First-principles data

At the r2SCAN meta-GGA level, the (01-11) facet of Fe2Ga3 intermetallic (P-3m1) shows a work function Φ of 4.55 eV. At the r2SCAN meta-GGA level, the (1 1 0) facet of Fe5B3 (iron boride) (I4/mcm) (terminated by B over Fe4B2) shows a work function Φ of 5.06 eV.